Computed values

hexagonal CuMg3Y2 (P63/mmc) by r2SCAN -> electric field gradient Vzz at Cu 0.75 ×10²¹ V/m², asymmetry parameter η of the Cu EFG tensor 0.00, Cu NQCC (absolute value) 3.98 MHz, frequency of the uppermost Cu NQR line 1.99 MHz
tetragonal PbLa2Se (I41/amd) by r²SCAN+rVV10 -> electric field gradient Vzz at Se -0.45 ×10²¹ V/m², asymmetry parameter η of the Se EFG tensor 0.00
tetragonal BiAu3Pd4 (I4/mmm) by r2SCAN -> electric field gradient Vzz at Pd 4.73 ×10²¹ V/m², asymmetry parameter η of the Pd EFG tensor 0.80, Pd NQCC (absolute value) 75.4 MHz, frequency of the uppermost Pd NQR line 20.6 MHz, electric field gradient Vzz at Bi 12.0 ×10²¹ V/m², asymmetry parameter η of the Bi EFG tensor 0.00
Ba7SrPd3 (Cm) by r²SCAN+rVV10 -> electric field gradient Vzz at Sr 0.92 ×10²¹ V/m², asymmetry parameter η of the Sr EFG tensor 0.27, Sr NQCC (absolute value) 6.82 MHz, frequency of the uppermost Sr NQR line 1.13 MHz
K2SeI2Br4 (I4/m) by r²SCAN+rVV10 -> electric field gradient Vzz at K -0.43 ×10²¹ V/m², asymmetry parameter η of the K EFG tensor 0.00, K NQCC (absolute value) 0.630 MHz, frequency of the uppermost K NQR line 0.315 MHz, electric field gradient Vzz at Se -10.2 ×10²¹ V/m², asymmetry parameter η of the Se EFG tensor 0.00
C6H2N6O2 (P21/c) by r²SCAN+rVV10 -> electric field gradient Vzz at H 3.01 ×10²¹ V/m², asymmetry parameter η of the H EFG tensor 0.15, H NQCC (absolute value) 0.208 MHz, frequency of the uppermost H NQR line 0.164 MHz, electric field gradient Vzz at O -17.8 ×10²¹ V/m², asymmetry parameter η of the O EFG tensor 0.24
Sr4PdAg3 (Pmm2) by r2SCAN -> electric field gradient Vzz at Pd -4.52 ×10²¹ V/m², asymmetry parameter η of the Pd EFG tensor 0.86, Pd NQCC (absolute value) 72.1 MHz, frequency of the uppermost Pd NQR line 19.5 MHz
orthorhombic PtDyGe (Pnma) by r2SCAN -> electric field gradient Vzz at Ge 6.89 ×10²¹ V/m², asymmetry parameter η of the Ge EFG tensor 0.12, Ge NQCC (absolute value) 32.6 MHz, frequency of the uppermost Ge NQR line 5.43 MHz
BiPaCl2F6 (Pmmn) by r²SCAN+rVV10 -> electric field gradient Vzz at Bi 72.0 ×10²¹ V/m², asymmetry parameter η of the Bi EFG tensor 0.55, Bi NQCC (absolute value) 735 MHz, frequency of the uppermost Bi NQR line 119 MHz, electric field gradient Vzz at Pa 18.2 ×10²¹ V/m², asymmetry parameter η of the Pa EFG tensor 0.26
monoclinic Pt6RuNb2 (C2/m) by r2SCAN -> electric field gradient Vzz at Nb 1.78 ×10²¹ V/m², asymmetry parameter η of the Nb EFG tensor 0.90, Nb NQCC (absolute value) 13.8 MHz, frequency of the uppermost Nb NQR line 2.14 MHz, electric field gradient Vzz at Ru -5.31 ×10²¹ V/m², asymmetry parameter η of the Ru EFG tensor 0.33
La2Ni4IrGe3 (P-4m2) by r2SCAN -> electric field gradient Vzz at La -0.84 ×10²¹ V/m², La NQCC (absolute value) 4.19 MHz, frequency of the uppermost La NQR line 0.879 MHz
CuZnSeS (R3m) by r2SCAN -> electric field gradient Vzz at Cu -1.35 ×10²¹ V/m², asymmetry parameter η of the Cu EFG tensor 0.00, Cu NQCC (absolute value) 7.18 MHz, frequency of the uppermost Cu NQR line 3.59 MHz, electric field gradient Vzz at Zn -0.87 ×10²¹ V/m², asymmetry parameter η of the Zn EFG tensor 0.00
tetragonal RhAgBa2O6 (I4/m) by r2SCAN -> electric field gradient Vzz at Ag -7.36 ×10²¹ V/m², asymmetry parameter η of the Ag EFG tensor 0.00, electric field gradient Vzz at Ba -7.84 ×10²¹ V/m², asymmetry parameter η of the Ba EFG tensor 0.00, Ba NQCC (absolute value) 44.7 MHz, frequency of the uppermost Ba NQR line 22.4 MHz
monoclinic PbTlGeCl5 (C2/c) by r²SCAN+rVV10 -> electric field gradient Vzz at Tl 7.78 ×10²¹ V/m², asymmetry parameter η of the Tl EFG tensor 0.54, electric field gradient Vzz at Pb 18.5 ×10²¹ V/m², asymmetry parameter η of the Pb EFG tensor 0.58, electric field gradient Vzz at Ge -7.67 ×10²¹ V/m², asymmetry parameter η of the Ge EFG tensor 0.46
Sc2Ni4ZnGa3 (P-4m2) by r2SCAN -> electric field gradient Vzz at Sc 2.92 ×10²¹ V/m², asymmetry parameter η of the Sc EFG tensor 0.14, Sc NQCC (absolute value) 15.5 MHz, frequency of the uppermost Sc NQR line 3.32 MHz, electric field gradient Vzz at Zn -4.46 ×10²¹ V/m², asymmetry parameter η of the Zn EFG tensor 0.00
TiP-type ZrAs by r2SCAN -> electric field gradient Vzz at Zr -3.20 ×10²¹ V/m², asymmetry parameter η of the Zr EFG tensor 0.00, Zr NQCC (absolute value) 13.6 MHz, frequency of the uppermost Zr NQR line 4.08 MHz
tetragonal Zr4Mg5Sc4 (I4/m) by r2SCAN -> electric field gradient Vzz at Sc 1.00 ×10²¹ V/m², asymmetry parameter η of the Sc EFG tensor 0.97, Sc NQCC (absolute value) 5.35 MHz, frequency of the uppermost Sc NQR line 1.03 MHz, electric field gradient Vzz at Zr 4.76 ×10²¹ V/m², asymmetry parameter η of the Zr EFG tensor 0.71
orthorhombic Ga2Ta4C (Pbam) by r2SCAN -> electric field gradient Vzz at Ga -9.28 ×10²¹ V/m², asymmetry parameter η of the Ga EFG tensor 0.61, Ga NQCC (absolute value) 38.4 MHz, frequency of the uppermost Ga NQR line 20.4 MHz, electric field gradient Vzz at C -0.45 ×10²¹ V/m², asymmetry parameter η of the C EFG tensor 0.42
triclinic C15H14FNO2 (P-1) by r²SCAN+rVV10 -> electric field gradient Vzz at N 3.05 ×10²¹ V/m², asymmetry parameter η of the N EFG tensor 0.42, N NQCC (absolute value) 1.51 MHz, frequency of the uppermost N NQR line 1.29 MHz, electric field gradient Vzz at F 27.3 ×10²¹ V/m², asymmetry parameter η of the F EFG tensor 0.17
tetragonal IrRh2LaB (P4/mmm) by r2SCAN -> electric field gradient Vzz at B -0.44 ×10²¹ V/m², asymmetry parameter η of the B EFG tensor 0.00, B NQCC (absolute value) 0.432 MHz, frequency of the uppermost B NQR line 0.216 MHz
FePtCu (P21/m) by r2SCAN -> electric field gradient Vzz at Fe 3.09 ×10²¹ V/m², asymmetry parameter η of the Fe EFG tensor 0.11, electric field gradient Vzz at Cu -1.16 ×10²¹ V/m², asymmetry parameter η of the Cu EFG tensor 0.10, Cu NQCC (absolute value) 6.16 MHz, frequency of the uppermost Cu NQR line 3.08 MHz
monoclinic GaBe2NaCl6 (C2/c) by r2SCAN -> electric field gradient Vzz at Na 0.28 ×10²¹ V/m², asymmetry parameter η of the Na EFG tensor 0.82, Na NQCC (absolute value) 0.709 MHz, frequency of the uppermost Na NQR line 0.392 MHz, electric field gradient Vzz at Be -0.27 ×10²¹ V/m², asymmetry parameter η of the Be EFG tensor 0.63
monoclinic ordered Ba2.5Ca0.5Ag2 (C2/m) by r2SCAN -> electric field gradient Vzz at Ca 3.79 ×10²¹ V/m², asymmetry parameter η of the Ca EFG tensor 0.37, Ca NQCC (absolute value) 3.74 MHz, frequency of the uppermost Ca NQR line 0.790 MHz
orthorhombic AlFe6Zr5 (Immm) by r2SCAN -> electric field gradient Vzz at Al 0.44 ×10²¹ V/m², asymmetry parameter η of the Al EFG tensor 0.88, Al NQCC (absolute value) 1.54 MHz, frequency of the uppermost Al NQR line 0.417 MHz
tetragonal ordered Ba0.2Sr0.4Ca0.4 (P4/mbm) by r2SCAN -> electric field gradient Vzz at Ba 8.88 ×10²¹ V/m², asymmetry parameter η of the Ba EFG tensor 0.00, Ba NQCC (absolute value) 50.7 MHz, frequency of the uppermost Ba NQR line 25.3 MHz, electric field gradient Vzz at Sr -1.94 ×10²¹ V/m², asymmetry parameter η of the Sr EFG tensor 0.49
orthorhombic SnLiCs2Br5 (Cmc21) by r²SCAN+rVV10 -> electric field gradient Vzz at Li 0.108 ×10²¹ V/m², asymmetry parameter η of the Li EFG tensor 0.33, Li NQCC (absolute value) 0.104 MHz, frequency of the uppermost Li NQR line 0.053 MHz, electric field gradient Vzz at Sn -6.95 ×10²¹ V/m², asymmetry parameter η of the Sn EFG tensor 0.43
monoclinic NbGdO4 (C2/c) by r2SCAN -> electric field gradient Vzz at Gd 6.45 ×10²¹ V/m², asymmetry parameter η of the Gd EFG tensor 0.37, Gd NQCC (absolute value) 198 MHz, frequency of the uppermost Gd NQR line 101 MHz, electric field gradient Vzz at Nb -10.2 ×10²¹ V/m², asymmetry parameter η of the Nb EFG tensor 0.39
Ba(O2)5 (P4/mcc) by r²SCAN+rVV10 -> electric field gradient Vzz at Ba 6.18 ×10²¹ V/m², asymmetry parameter η of the Ba EFG tensor 0.00, Ba NQCC (absolute value) 35.3 MHz, frequency of the uppermost Ba NQR line 17.6 MHz
tetragonal SnAgSc2 (P4/mmm) by r2SCAN -> electric field gradient Vzz at Sc 1.61 ×10²¹ V/m², asymmetry parameter η of the Sc EFG tensor 0.94, Sc NQCC (absolute value) 8.54 MHz, frequency of the uppermost Sc NQR line 1.66 MHz, electric field gradient Vzz at Ag -3.83 ×10²¹ V/m², asymmetry parameter η of the Ag EFG tensor 0.00
tetragonal Y3CaSe4 (I4/mmm) by r2SCAN -> electric field gradient Vzz at Ca 0.21 ×10²¹ V/m², asymmetry parameter η of the Ca EFG tensor 0.00, Ca NQCC (absolute value) 0.210 MHz, frequency of the uppermost Ca NQR line 0.045 MHz
monoclinic HgCsF2 (P21/c) by r2SCAN -> electric field gradient Vzz at Cs 4.25 ×10²¹ V/m², asymmetry parameter η of the Cs EFG tensor 0.32, Cs NQCC (absolute value) 0.353 MHz, frequency of the uppermost Cs NQR line 0.075 MHz
orthorhombic Pt4PdMn3 (Cmmm) by r2SCAN -> electric field gradient Vzz at Pd -1.97 ×10²¹ V/m², Pd NQCC (absolute value) 31.4 MHz, frequency of the uppermost Pd NQR line 9.25 MHz